Al2PSb (No. 26) | HSE06 | cell volume: 196.2 Å³ | number of formula units Z: 2
ThCuNO (No. 129) | r2SCAN | volume of the unit cell: 103.5 Å³ | number of formula units Z: 2
In4P2AsSb (No. 115) | GFN1-xTB (tight binding) | unit cell volume: 229.2 Å³ | number of formula units Z: 1
S (No. 221) | PET-OMat-S (machine-learned potential) | cell volume V: 17.23 Å³ | number of atoms in the cell: 1
GaBAs2 (No. 160) | r2SCAN | unit cell volume (hexagonal axes): 217.7 Å³ | number of atoms in the cell: 12 | volume per atom: 18.14 Å³
HfMoGe (No. 62) | MACE-MPA-0 (machine-learned potential) | cell volume V: 204.7 Å³ | number of atoms in the cell: 12
Ti4Nb3 (No. 139) | PBEsol | volume of the unit cell (14 atoms): 237.0 Å³ | volume per atom: 16.93 Å³
BaCu2Se2 (No. 141) | HSE06 | unit cell volume: 568.8 Å³ | number of formula units Z: 4